Calculated properties

| Formula | Space group | Functional | Result | expt. |
|---|---|---|---|---|
| CaC2-type BaC2 | - | r²SCAN | formation enthalpy -0.1 eV/atom | formation enthalpy = -74.057 kJ/mol (298 K) |
| Au2 Ga1 In1 O6 | C2/c, monoclinic | r²SCAN | stiffness matrix element C11 402 GPa; stiffness matrix element C12 136 GPa; stiffness matrix element C13 132 GPa; stiffness matrix element C22 330 GPa; stiffness matrix element C23 69.6 GPa; stiffness matrix element C33 177 GPa | - |